DFT results

YRh3O6 in Cmmm, no. 65 | r2SCAN | n(Y 4d) per atom summed over filled states 1.1 | EF-referenced center of mass of the occupied Y 4d partial DOS -4.71 eV | n(Rh 4d) per atom summed over filled states 7.3 | EF-referenced center of mass of the occupied Rh 4d partial DOS -2.47 eV | n(O 2p) per atom summed over filled states 4.9 | EF-referenced center of mass of the occupied O 2p partial DOS -4.45 eV
TlTbS2 in R-3m, no. 166 | r2SCAN+rVV10 (remark: 4f levels left out) | E above hull 0.0 meV per atom | volumetric mass density 6.85 g/cm³ | ΔHf (incl. SOC) -1.698 eV per atom
Au5Zn in P-62m, no. 189 | PET-OMat-S (machine-learned potential) | elastic stiffness coefficient c44 20.55 GPa | Voigt-Reuss-Hill Poisson ratio ν_VRH 0.434 | polycrystalline longitudinal sound velocity 2.993 km/s | transverse sound velocity vt of the polycrystalline aggregate 1.018 km/s | θD from elastic constants 132.8 K
Al2Te2Se in Imm2, (010) surface, ending in AlTe over Se | r2SCAN+rVV10 | surface energy per unit area 0.59 J/m^2
Ca3SbBO3 in P6_3/mmc, no. 194, nitrogen incorporated on the oxygen sublattice, optimal growth conditions for forming the defect | r2SCAN with HSE06 band edges (remark: further charges may be stable) | E_form at the VBM (q = 0) 1.70 eV | E_form at the VBM (q = -1) 2.29 eV
NiTcF6 in R-3, no. 148 | r2SCAN+U | atomic volume 12.7 Å³/atom
Nb3Ir4Ga in P4/mmm, no. 123 | r2SCAN | n(Ga 4p) per atom summed over filled states 2.3 | EF-referenced center of mass of the occupied Ga 4p partial DOS -4.97 eV
PbBi2Te2Se2 in P2/m, no. 10 | rev-vdW-DF2 (remark: doubtful: the gap is so narrow that the bands may be inverted) | hole effective mass (harmonic mean over directions) 0.136 m_e
Ru2VGa in Fm-3m | r2SCAN | bare conduction-electron plasma energy Ep 2.13 eV | energy of the lowest plasmon mode 17.03 eV | αs (opaque sample) 39 % | light transmittance τv of a 10 nm layer 6 % | average interband contribution to Im(ε) in the 800–2500 nm range 8.9
KAsS2 in P-3m1, no. 164 | LDA | lowest optical-branch frequency at the BZ center (negative for an imaginary mode) 62.01 cm^-1
AuZnGe in F-43m, no. 216 | r2SCAN | mean Bader basin volume V_Bader of Au 23.3 Å^3 | mean Bader basin volume V_Bader of Zn 14.0 Å^3 | mean Bader basin volume V_Bader of Ge 18.8 Å^3
YPdZn in P-62m, no. 189 | r2SCAN | density of electronic states at εF 0.73 per eV per atom